Calculated properties

Task: estimate the r2SCAN result for YSc₂O₄ (Cmcm).
Answer: smallest principal plasma frequency ħω_p 1.43 eV, second-largest principal plasma energy ħω_p as a fraction of the largest 0.45, solar absorptance of a flat surface 63 %, luminous transmittance in daylight (10 nm film) 88 %, plasmonic quality factor −ε_1/ε_2 at 633 nm 0.28 and 633 nm reflectivity 37 %

Task: estimate the r2SCAN result for Sr₂Te₅Br₂ (Cmcm).
Answer: smallest principal plasma frequency ħω_p 0.02 eV, second-largest principal plasma energy ħω_p as a fraction of the largest 0.98, solar absorptance of a flat surface 33 %, luminous transmittance in daylight (10 nm film) 79 %, plasmonic quality factor −ε_1/ε_2 at 633 nm 5.82 and 633 nm reflectivity 69 %

Task: estimate the r2SCAN result for RbNaMgSb (P4/nmm).
Answer: smallest principal plasma frequency ħω_p 0.03 eV, second-largest principal plasma energy ħω_p as a fraction of the largest 1, solar absorptance of a flat surface 67 %, plasmonic quality factor −ε_1/ε_2 at 555 nm 0.00 and 555 nm reflectivity 17 %

Task: estimate the r2SCAN result for ScAlZr₁₂N₁₆ (P4/mmm).
Answer: smallest principal plasma frequency ħω_p 4.98 eV, second-largest principal plasma energy ħω_p as a fraction of the largest 1, solar absorptance of a flat surface 45 %, luminous transmittance in daylight (200 nm film) 4 %, plasmonic quality factor −ε_1/ε_2 at 555 nm 0.00 and 555 nm reflectivity 13 %